First-principles data

DFT-r2SCAN predicts that CaGa2Ge (space group Pnma) has a worst-axis resistivity scaling figure of merit ρ0 × λ of 92.4 ×10⁻¹⁶ Ω m².
DFT-r2SCAN gives ScAu2Zn4 (space group No. 136) a worst-axis resistivity scaling figure of merit ρ0 × λ of 19.1 ×10⁻¹⁶ Ω m².
r2SCAN+rVV10 gives BaRhBi (space group C2/m) a worst-axis resistivity scaling figure of merit ρ0 × λ of 46.7 ×10⁻¹⁶ Ω m².
DFT-r2SCAN predicts that TbCo9Si2 (space group I41/amd) has a worst-axis resistivity scaling figure of merit ρ0 × λ of 22.7 ×10⁻¹⁶ Ω m² and a transport spin polarization of 70 %.